Simulation summary

Formula & Symmetry & Case & Functional & Remark & Result \\
\hline
CrGeRuO6 & P4_2nm & - & r²SCAN+U & - & energy above the convex hull 15 meV/atom; calculated density 5.96 g/cm3 \\
Ti5In11 & P4mm & - & DFT (PBEsol) & - & atomic volume 19.9 Å^3/atom \\
AlPd5 & Cmmm & - & PET-OMat-S (machine-learned potential) & - & heat of formation -0.45 eV/atom \\
CuVO7Se2 & P2_1/c & - & r²SCAN+rVV10 & - & elastic modulus c46 -5.1 GPa \\
FeMnLa2O6 & C2/m & - & r²SCAN with spin–orbit coupling & - & magneto-crystalline anisotropy energy E_MCA 0.23 meV per magnetic atom \\
NbCrO4 & Pbcn & - & r²SCAN+U & - & electron effective mass along a 1.9 m0; effective electron mass in the c direction 3.4 m0; b-axis electron effective mass 9.8 m0 \\
Al3AgAs2Se2 & P-4m2 & - & r2SCAN meta-GGA & - & heat of formation -0.67 eV/atom \\
B2 CuSc & - & - & r2SCAN meta-GGA & - & rate of change of the top mode's frequency with pressure 3.8 cm-1/GPa; mode Grüneisen parameter of the highest-frequency phonon 1.87; minimum mode Grüneisen parameter γ_min (ω ≥ 50 cm-1) 1.87; B_0 96 GPa \\
AlInCu2Te4 & I-4 & Mg_{Al} center, in the growth regime where the defect forms most readily & r²SCAN+rVV10 with HSE06 band edges & - & formation energy in the 0 charge state with the Fermi level at the valence band maximum 0.69 eV; formation energy in the -1 charge state with the Fermi level at the valence band maximum 0.74 eV \\
Sn5In5Ca2 & P-1 & - & r2SCAN meta-GGA & - & ε′(633 nm) -22; optical dielectric constant (imaginary part, 633 nm) 23 \\
Hg3Pt2Sr & P6/mmm & - & HSE06 hybrid DFT & - & lowest optical phonon frequency at Γ (imaginary shown as negative) 28.61 cm⁻¹ \\
V2Cu5O10 & P2_1/c & - & HSE06 hybrid DFT & - & ε_inf 4.55; real part of the refractive index 2.13; Δn 0.144; normal-incidence reflectivity from ε_∞ 0.131; electronic polarizability volume 25.8 Å³ per formula unit \\
ZrP2O6F2 & P-3m1 & 2D slab, 1-layer-thick film & rev-vdW-DF2 & - & cleaving energy 0.21 J m-2 \\
Cd2Sc2O5 & P-1 & - & r2SCAN meta-GGA & - & magnetic moment 0.00 μB per atom \\
Os4LaSb12 & Im-3 & - & r2SCAN meta-GGA & - & total DOS at the Fermi energy calculated with SOC 0.59 per eV per atom \\
Ga2CuPt2Tb & Cmmm & - & r2SCAN meta-GGA & 4f moments left out & magnetic moment 0.00 μB per atom \\
Nb5Ta4 & I4/mmm & (100) face, 14.7 Å thick film & HSE06 hybrid DFT & - & theoretical band gap E_g 0.00 eV \\
AuMgBa & P-62m & under uniaxial strain of -1.5% in the [11-20] direction & SevenNet-0 (machine-learned potential) & doubtful: it relaxed to a cell whose proportions differ from the given one's by over 8% & strain energy 0.283 meV/atom; stress along the uniaxial loading direction (positive for tension) -0.193 GPa \\
Sc10Cu4Tl5S20 & P-1 & (-123) face & r²SCAN+rVV10 & - & specific surface energy 0.58 J m-2 \\
SnCu2SiSe4 & P3_121 & - & r²SCANh, of the electrons alone, at long wavelengths & - & real part of the refractive index 2.891; Δn 0.159 \\
Sc3As2Te & P63/mmc & - & r2SCAN meta-GGA & - & shear modulus G 56.3 GPa; elastic modulus 138 GPa; Poisson coefficient 0.23; calculated density 5.18 g/cm3; inverse volume compressibility 83.8 GPa; elastic anisotropy index Aᵁ 0.14 \\
VTiF6 & R-3 & temp. 600 K & r²SCAN+U & - & cubic-to-harmonic force ratio in percent at classical thermal displacements 29; four-phonon share of heat-carrying phonon scattering in per cent 24; coherence contribution to lattice thermal conductivity in percent 19 \\
R-3 BaSnF6(01-12) on F-43m AlSb(110) & - & - & r²SCAN+rVV10 with HSE06 band edges & - & valence band offset ΔE_v (positive if lower in AlSb) -5.90 eV; conduction band offset ΔE_c (positive if lower in AlSb) 0.293 eV \\
Ru2NiLa6 & C2/m & - & r2SCAN meta-GGA & - & plasma frequency ω_p 2.71 eV; root-mean-square Fermi velocity 3.19 ×10⁵ m/s; λ × ρ_0 23.1 ×10⁻¹⁶ Ω m²; minimum plasma frequency 2.14 eV; plasma frequency along the direction where it is highest 3.01 eV; ρ_0λ along the best axis 19.1 ×10⁻¹⁶ Ω m² \\